Compound, Symmetry, Theory, Result
Sc2Fe7, C2/m, PBEsol+DMFT, Sommerfeld coefficient γ 149.67 mJ/(mol K²)
Pd5AuH4, C2/m, DFT-r2SCAN, convex hull distance ΔE_hull 8 meV/atom; cohesive energy of the solid 3.43 eV/atom; electronic DOS g(EF) 0.23 per eV per atom; Sommerfeld constant without mass enhancement 5.5 mJ/(mol K²); crystal density 11.34 g/cc; DFT+SOC formation energy -0.099 eV/atom